Computed values

Al6Ru5 (Immm) / r2SCAN / volume-normalized absorption cross section of a small nanosphere in water (400–700 nm) 21 μm²/μm³ / volume-normalized absorption cross section of a small nanosphere in water (700–1350 nm) 6.6 μm²/μm³
Ta12V (R-3m) / r2SCAN / volume-normalized absorption cross section of a small nanosphere in water (400–700 nm) 11 μm²/μm³ / volume-normalized absorption cross section of a small nanosphere in water (700–1350 nm) 3.3 μm²/μm³
La6CuIn5 (Cmmm) / r2SCAN / volume-normalized absorption cross section of a small nanosphere in water (400–700 nm) 18 μm²/μm³ / volume-normalized absorption cross section of a small nanosphere in water (700–1350 nm) 4.5 μm²/μm³
Cu8PdSc3 (P3m1) / r2SCAN / volume-normalized absorption cross section of a small nanosphere in water (400–700 nm) 20 μm²/μm³ / volume-normalized absorption cross section of a small nanosphere in water (700–1350 nm) 5.4 μm²/μm³
Cu2HfZn (P6_3/mmc) / r2SCAN / volume-normalized absorption cross section of a small nanosphere in water (400–700 nm) 15 μm²/μm³ / volume-normalized absorption cross section of a small nanosphere in water (700–1350 nm) 8.1 μm²/μm³
CaGe2MgRu2 (P4mm) / r2SCAN / volume-normalized absorption cross section of a small nanosphere in water (400–700 nm) 17 μm²/μm³ / volume-normalized absorption cross section of a small nanosphere in water (700–1350 nm) 4.4 μm²/μm³
GdCoAl5 (P4/mmm) / r2SCAN / volume-normalized absorption cross section of a small nanosphere in water (400–700 nm) 12 μm²/μm³ / volume-normalized absorption cross section of a small nanosphere in water (700–1350 nm) 6.2 μm²/μm³
As2PdSi3 (P1) / r2SCAN / volume-normalized absorption cross section of a small nanosphere in water (400–700 nm) 8.9 μm²/μm³ / volume-normalized absorption cross section of a small nanosphere in water (700–1350 nm) 2.3 μm²/μm³
Mg2Rh3Ti (P4/mmm) / r2SCAN / volume-normalized absorption cross section of a small nanosphere in water (400–700 nm) 15 μm²/μm³ / volume-normalized absorption cross section of a small nanosphere in water (700–1350 nm) 5.5 μm²/μm³
SrSn2Sb (P4/mmm) / r2SCAN+rVV10 / volume-normalized absorption cross section of a small nanosphere in water (400–700 nm) 12 μm²/μm³ / volume-normalized absorption cross section of a small nanosphere in water (700–1350 nm) 2.2 μm²/μm³
Cs4RbCa3Br12 (Im-3m) / r2SCAN+rVV10 / volume-normalized absorption cross section of a small nanosphere in water (400–700 nm) 0.04 μm²/μm³ / volume-normalized absorption cross section of a small nanosphere in water (700–1350 nm) 0.43 μm²/μm³
HfNi3Sc2 (Cmmm) / r2SCAN / volume-normalized absorption cross section of a small nanosphere in water (400–700 nm) 18 μm²/μm³ / volume-normalized absorption cross section of a small nanosphere in water (700–1350 nm) 9.4 μm²/μm³
Ni3ZnZr3 (Cmcm) / r2SCAN / volume-normalized absorption cross section of a small nanosphere in water (400–700 nm) 16 μm²/μm³ / volume-normalized absorption cross section of a small nanosphere in water (700–1350 nm) 4.8 μm²/μm³
NPtZr2 (Cmcm) / r2SCAN / volume-normalized absorption cross section of a small nanosphere in water (400–700 nm) 16 μm²/μm³ / volume-normalized absorption cross section of a small nanosphere in water (700–1350 nm) 5.3 μm²/μm³
CoIrZnGa (F-43m) / r2SCAN / volume-normalized absorption cross section of a small nanosphere in water (400–700 nm) 20 μm²/μm³ / volume-normalized absorption cross section of a small nanosphere in water (700–1350 nm) 4.3 μm²/μm³
Ti2V3Si4 (P21/c) / r2SCAN / volume-normalized absorption cross section of a small nanosphere in water (400–700 nm) 15 μm²/μm³ / volume-normalized absorption cross section of a small nanosphere in water (700–1350 nm) 5.5 μm²/μm³
InSr3Zn2 (P4/mmm) / r2SCAN / volume-normalized absorption cross section of a small nanosphere in water (400–700 nm) 34 μm²/μm³ / volume-normalized absorption cross section of a small nanosphere in water (700–1350 nm) 7.3 μm²/μm³
MgAgSb (F-43m) / r2SCAN+rVV10 / volume-normalized absorption cross section of a small nanosphere in water (400–700 nm) 5.4 μm²/μm³ / volume-normalized absorption cross section of a small nanosphere in water (700–1350 nm) 2.8 μm²/μm³
ScPdZn (I4mm) / r2SCAN / volume-normalized absorption cross section of a small nanosphere in water (400–700 nm) 15 μm²/μm³ / volume-normalized absorption cross section of a small nanosphere in water (700–1350 nm) 6.8 μm²/μm³
Sc2Al (P63/mmc) / r2SCAN / volume-normalized absorption cross section of a small nanosphere in water (400–700 nm) 18 μm²/μm³ / volume-normalized absorption cross section of a small nanosphere in water (700–1350 nm) 5.7 μm²/μm³
Hf2Rh3In (P4/mmm) / r2SCAN / volume-normalized absorption cross section of a small nanosphere in water (400–700 nm) 13 μm²/μm³ / volume-normalized absorption cross section of a small nanosphere in water (700–1350 nm) 7.4 μm²/μm³
F12RbTl4 (Im-3m) / r2SCAN / volume-normalized absorption cross section of a small nanosphere in water (400–700 nm) 0.87 μm²/μm³ / volume-normalized absorption cross section of a small nanosphere in water (700–1350 nm) 36 μm²/μm³
Ge2IrZr (Immm) / r2SCAN / volume-normalized absorption cross section of a small nanosphere in water (400–700 nm) 10 μm²/μm³ / volume-normalized absorption cross section of a small nanosphere in water (700–1350 nm) 4.7 μm²/μm³
Ca6Au5Sn (Immm) / r2SCAN / volume-normalized absorption cross section of a small nanosphere in water (400–700 nm) 38 μm²/μm³ / volume-normalized absorption cross section of a small nanosphere in water (700–1350 nm) 4.0 μm²/μm³